Calculated properties

| Compound | Symmetry | Method | Result |
|---|---|---|---|
| rutile HfO2 | P42/mnm | PET-MAD-S 1.6 (machine-learned potential) | cell volume (Z = 2) 75.15 Å³ |
| ZnIn2SnO6 | R3 | r²SCAN | unit-cell volume (hexagonal axes, Z = 3) 361.6 Å³ |
| Mg4Pd7Ga6 | Im-3m | r²SCAN | cell volume V (34 atoms) 548.1 Å³ |
| LiNaSc$_{2}$Te$_{4}$ | P4/mmm, no. 123 | GGA-PBE | unit cell volume 212.7 Å³; number of formula units Z 1; volume per atom 26.59 Å³ |